First-principles data

Task: estimate the r²SCAN result for a (01-1)-oriented surface of triclinic barium scandium tin sulfide (Ba2Sc2SnS6) [P-1, no. 2].
Answer: surface energy 0.4 J/m2

Q: What does PBEsol give for a monoclinic La4N2SSe2(010) slab [C2/m, no. 12] (d_slab = 8.0 Å)?
A: The surface energy is 1.0 J/m2.

Task: estimate the r²SCAN result for an orthorhombic ordered Cd0.5Zn0.5P2(101) slab [C2221, no. 20].
Answer: surface energy 0.7 J/m2

Task: estimate the r2SCAN+U+rVV10 result for a (0001)-oriented surface of rhombohedral thallium barium oxide (Tl2BaO2) [R-3m, no. 166].
Answer: surface energy 0.2 J/m2

Task: estimate the r²SCAN result for a L21 TiMnCo2(110) slab.
Answer: surface energy 2.5 J/m2

Q: What does LDA give for a (100)-oriented surface of tetragonal zirconium titanium oxide (Zr2TiO6) [P42/mnm, no. 136] (d_slab = 7.1 Å) (remark: doubtful: it includes the strain energy of another functional's geometry)?
A: The surface energy is 1.3 J/m2.

Q: What does r²SCAN give for a tetragonal Sr2MgWO6(100) slab (O termination above O)?
A: The surface energy is 1.3 J/m2.

Task: estimate the r²SCAN result for the (10-10) surface of YAlO3 [P63cm].
Answer: surface energy 1.1 J/m2

Task: estimate the r²SCAN result for a triclinic Cu-Ag compound Cu27Ag13(100) slab [P1, no. 1].
Answer: surface energy 1.3 J/m2

Q: What does r²SCAN give for the (100) surface of La2Mg4CoCu [Amm2] (ending in half a plane of LaCo over Mg)?
A: The surface energy is 0.8 J/m2.

Q: What does r²SCAN give for a cubic antiperovskite Na3OCl(100) slab (a half layer of NaCl termination above Na2O)?
A: The surface energy is 0.5 J/m2.

Task: estimate the r2SCAN+rVV10 result for a monoclinic Sn2SiS4(100) slab [P21/c, no. 14] (Sn termination above S).
Answer: surface energy 0.2 J/m2